Formula  Symmetry  System  Method  Remark  Result
C₈H₁₇N₃O₄  P2₁, #4  -  r²SCAN+rVV10  -  volume 8 Å³ per atom
BaMg₂PtSi  I4mm, #107  -  r2SCAN  -  bulk modulus 60 GPa
actinium(III) chloride  P6₃/m, #176  Sr substitutional on Ac (Sr_Ac)  r²SCAN+rVV10 with HSE06 band edges  further charges may be stable  unpaired electrons (charge 0) 1; unpaired electrons (charge -1) 0.00
HfMnSe₄  C2/m, #12  -  LDA  -  density of states within about 0.2 eV of the Fermi level 0.365 states/eV per atom; spin polarisation near the Fermi level -8.84 %; largest spin moment on one atom 2.862 μB
Nb₂V₂W  Cmcm, #63  -  r2SCAN  -  elastic constant (C11) 287 GPa; elastic constant (C12) 128 GPa; elastic constant (C13) 128 GPa; elastic constant (C22) 223 GPa; elastic constant (C23) 159 GPa; elastic constant (C33) 311 GPa
CaInAlCl4F2  C2  -  WC  -  electron effective mass 0.68 electron masses
Lu3Ru2Pt  P4/mmm  -  r2SCAN  -  volume 19 Å³ per atom
thallium selenide iodide  P4/mnc, #128  -  r²SCAN+rVV10  -  rms displacement at 298 K (Tl, c) 0.170 Å; rms displacement at 298 K (Tl, perpendicular to c) 0.185 Å; rms displacement at 298 K (Se, c) 0.132 Å; rms displacement at 298 K (Se, perpendicular to c) 0.141 Å; rms displacement at 298 K (I, c) 0.187 Å; rms displacement at 298 K (I, perpendicular to c) 0.171 Å
Ba3Fe3TaSi2O14  P321  at 600 K  r²SCAN+U  -  lattice thermal conductivity 1.3 W/(m K); isotopically pure lattice thermal conductivity 1.3 W/(m K); lattice thermal conductivity in 100 nm grains 1.2 W/(m K); lattice thermal diffusivity 0.52 mm²/s; isochoric heat capacity 2.60 MJ/(m³ K); heat capacity weighted anharmonic linewidth percent of frequency 6.7
V₂CH  P3̄m1, #164  (011̄2) surface plane  r2SCAN  -  work function 3.5 eV
Rh₄PdAl₅  P4/mmm, #123  -  HSE06  -  density of states within about 0.2 eV of the Fermi level 0.199 states/eV per atom
K2CaCeO4  P2/m  -  r2SCAN  -  mean Bader charge (K) 0.81 e; mean Bader charge (Ca) 1.55 e; mean Bader charge (Ce) 2.25 e; mean Bader charge (O) -1.36 e